Computed values

At the r2SCAN+rVV10 level, PdF4 (#64) shows a conventional cell volume of 232.6 Å³, a number of atoms in the cell of 20 and a volume per atom of 11.63 Å³.
At the GGA-PBE level, Bi4NaO6I (#191) shows a cell volume V of 322.3 Å³ and a number of atoms in the cell of 12.
At the SevenNet-l3i5 (machine-learned potential) level, RbLi2AcBi2 (C2/m) shows a cell volume (Z = 2) of 428.2 Å³.
At the r²SCAN level, Li2SbAsO6 (R3) shows a unit cell volume (hexagonal axes, Z = 3) of 310.2 Å³ and a volume per atom of 10.34 Å³.
At the GGA-PBE level, Pt3Ir4Os4Ta5 (#111) shows a cell volume of 248.2 Å³ and a number of formula units Z of 1.
According to LDA, HgMgSe2 (#187) has a volume of the conventional unit cell (4 atoms) of 102.2 Å³ and a volume per atom of 25.55 Å³.
At the r2SCAN+U level, MnLi2KF6 (#148) shows a volume of the unit cell (hexagonal axes, 60 atoms) of 714.0 Å³.
At the GGA-PBEsol level, SnHfO4 (#65) shows a cell volume V (Z = 2) of 147.8 Å³.
At the r²SCAN level, SbNO (#24) shows a unit cell volume (Z = 4) of 238.8 Å³.
At the PBEsol0+SOC level, CdSrO2 (#152) shows a unit cell volume of 207.8 Å³ and a number of formula units Z of 3.
According to PET-OMat-S (machine-learned potential), AgFeNdSi3 (#187) has a cell volume V (Z = 1) of 99.44 Å³ and a volume per atom of 16.57 Å³.
According to GGA-PBE, InN (#187) has a unit-cell volume (2 atoms) of 27.16 Å³.
At the GGA-PBEsol level, cubic Laves phase Pt2Ca shows a unit cell volume (24 atoms) of 438.8 Å³.
At the GGA-PBEsol level, Zr3Cu4Ba2S10 (#12) shows a unit cell volume (38 atoms) of 816.2 Å³ and a volume per atom of 21.48 Å³.
At the optB86b-vdW level, PdTi4 (#139) shows a cell volume (Z = 2) of 161.7 Å³.
According to GGA-PBEsol, WHfCSi (#160) has a conventional cell volume (hexagonal axes, Z = 3) of 168.0 Å³.